Computed values

crystal, method, intensity reflection coefficient at 450 nm [%], intensity reflection coefficient at 550 nm [%], intensity reflection coefficient at 633 nm [%], intensity reflection coefficient at 650 nm [%]
C14 Laves phase DyMg2, r²SCAN, 54, 47, 52, 54